Calculated properties

Task: estimate the vdW-DF2 result for Mg4Se3SnTe2 in Cm, no. 8 (remark: doubtful: it includes the strain energy of another functional's geometry).
Answer: mixing energy relative to Mg4SnTe5 and Mg4SnSe5 in the Imm2 structure 15.63 meV/atom